First-principles data

[r2SCAN shifted to the HSE06 gap] cubic SrCu3Hf4O12 in Im-3, cubic: direct absorption edge (α = 10 μm⁻¹) = 4.05 eV, direct contribution to the absorption coefficient at 589 nm = 0.00 per μm, photovoltaic efficiency limit of a 0.5 μm film from direct optical transitions = 0.0 %
[r2SCAN+rVV10] Ba2SnO4(001) on SnO(001): separation work = 0.27 J m⁻², shortest nearest-neighbor distance across the interface = 3.66 Å, interface dipole potential step ΔV = -0.53 eV
[rVV10] orthorhombic SbO2At in Cmcm, orthorhombic: formation energy = -0.91 eV per atom
[HSE] monoclinic LiBaMnS3 in P21/m, monoclinic: computed direct band gap = 1.29 eV
[HSE] trigonal CsKPH in P3m1, trigonal: computed lowest direct band-gap energy E_dir = 1.926 eV
[r2SCAN+rVV10] orthorhombic KAg3Cl6 in Cmmm, orthorhombic: V/N = 25.1 Å³ per atom
[r²SCAN] ZrNi4Cd in F-43m: Im ε_inter at ħω = 3 eV = 16, Im ε_inter at ħω = 5 eV = 8.4
[r2SCAN+U] NaFe3(SO4)2(OH)6 in C2, neutral S vacancy, S-rich: unrelaxed formation energy E_f = 14.82 eV, change in total magnetic moment = 0.0 μB
[r²SCAN] Ca2InGaO5 in Cmc21: main component Vzz of the EFG tensor at In = 5.88 ×10²¹ V/m², ηQ(In) = 0.53, magnitude of e²qQ/h at the In site = 110 MHz, position of the highest-frequency peak in the indium NQR spectrum = 17.9 MHz, main component Vzz of the EFG tensor at Ga = -4.71 ×10²¹ V/m², ηQ(Ga) = 0.75
[r2SCAN+rVV10 with HSE06 band edges] monoclinic Sr2ZnBiP in P21/m, monoclinic, Li-for-Sr substitution (LiSr), Wyckoff 2e, x = 0.19, y = 0.25, z = 0.39: (-/0) acceptor level above the valence band = 0.01 eV, (-/0) acceptor level below the conduction band = 0.83 eV
[DD-RSH-CAM] InVO4-V, (001) biaxial strain, ε = +1.5%: computed band gap = 3.97 eV
[rVV10] monoclinic AgH4C2N3Se2 in P21/c, monoclinic: electron effective mass m* = 0.95 mₑ
[HSE] monoclinic C7H8O2 in P21/c, monoclinic: computed direct band gap = 6.18 eV, computed fundamental gap including spin–orbit effects = 6.18 eV
[r²SCAN] amorphous Si68N14H18 (at.%, 2.015 g/cc) (remark: a learned potential made the glass): static dielectric constant ε0 = 10.785
[r²SCAN] triclinic C22H20B2F8N4 in P-1, triclinic: r2SCAN band gap before spin-orbit correction = 2.84 eV
[r2SCAN + spin-orbit coupling] tetragonal Zr2Ni2AlSb in I-42d, tetragonal, CB electrons (remark: The undoped crystal's own electrons and holes change the coefficient by 10 μV/K or more up to 10¹⁸ per cm³ at 600 K and up to 10¹⁹ at 900 K, and the second set's often at heavier doping and lower temperature too. Those values hang on the gap, and on giving electrons and holes the same relaxation time. HSE06 gives these bands a gap of 0.71 eV): max. power factor/τ (T = 300 K) = 15 ×10¹⁰ W/(m K² s), max. power factor/τ (T = 600 K) = 37 ×10¹⁰ W/(m K² s), max. power factor/τ (T = 900 K) = 62 ×10¹⁰ W/(m K² s)
[r2SCAN+rVV10] monoclinic Tl3Pb2Br8 in C2/m, monoclinic: minimum lead–bromine bond distance d_min = 2.97 Å, minimum thallium–bromine bond distance d_min = 3.10 Å
[r2SCAN+U] perovskite YbNiO3 in P21/c, monoclinic: electron effective mass m* = 2.40 mₑ
[RPA@r2SCAN] tetragonal PtPd3 in I4/mmm, tetragonal: E − E(Pm-3m) = 4.13 meV per atom
[PET-MAD-S 1.6+D3(BJ) (machine-learned potential)] monoclinic CCl3F3Si in C2/m, monoclinic, at 1.5 GPa: lowest ω_opt(Γ) (< 0 if imaginary) = 15.97 1/cm
[r2SCAN+rVV10] monoclinic Ba2GeSe2S2 in P21/m, monoclinic: electron effective mass m* = 0.64 mₑ
[r²SCAN] monoclinic KNdP4O12 in P21, monoclinic (remark: signs depend on the cell's orientation): piezoelectric coefficient d34 = 3.1 pC/N, piezoelectric coefficient d36 = 1.3 pC/N
[SCAN+rVV10] monoclinic Ti3Pd2Ni2P4 in Pm, monoclinic: mean density of states in a window of roughly ±0.4 eV centred on EF = 0.393 states/eV per atom
[r²SCAN] tetragonal Ti2Co3In in P4/mmm, tetragonal: main component Vzz of the EFG tensor at Ti = 1.79 ×10²¹ V/m², ηQ(Ti) = 0.00, magnitude of e²qQ/h at the Ti site = 10.7 MHz, position of the highest-frequency peak in the titanium NQR spectrum = 2.29 MHz, main component Vzz of the EFG tensor at In = -10.2 ×10²¹ V/m², ηQ(In) = 0.00
[r2SCAN+rVV10 shifted to the HSE06 gap] KMnP in P4/nmm: zero-frequency electronic refractive index = 2.65, high-frequency dielectric constant = 7.02, index of refraction at 589 nm = 3.16, long-wavelength Δn = 0.260, Δn(589 nm) = 0.558, direct absorption edge (α = 1 μm⁻¹) = 2.16 eV
[r2SCAN + spin-orbit coupling] cubic ordered ZnTe0.25Se0.75 in P-43m, cubic, p-type carriers: thermopower S with 1e+18 carriers/cm³ at 900 K = 649 μV/K, thermopower S with 1e+19 carriers/cm³ at 900 K = 452 μV/K, thermopower S with 1e+20 carriers/cm³ at 900 K = 261 μV/K, thermopower S with 1e+21 carriers/cm³ at 900 K = 116 μV/K
[r²SCAN] Zr6MnRu5 in Immm: Re εr at 633 nm wavelength = 9.6, imaginary permittivity ε″ at 633 nm = 28
[derived from diffusion Monte Carlo on cohesion (with LDA's fixed nodes) and from the RPA on formation and cohesion (on r2SCAN's orbitals)] monoclinic Sr(SH)I in P21/m, monoclinic: RPA underestimate of E_coh = 0.12 eV per atom
[DFT-LDA] cubic VRuRhZn in F-43m, cubic, Mo-for-vanadium substitution (Mo(V)), on 1 of 8 sublattice sites (remark: doubtful: it includes the strain energy of another functional's geometry): ΔE_sub = 1.24 eV
[r²SCAN] orthorhombic Pd5Zn2Sb in Fmm2, orthorhombic: formation energy = -0.41 eV per atom
[r²SCAN] orthorhombic Y2RhPt in Pmc21, orthorhombic: Im ε_inter at ħω = 3 eV = 14, Im ε_inter at ħω = 5 eV = 6.9
[r²SCAN] Sn5AsP4 in Immm: interband ε2 averaged over 800–2500 nm = 1.7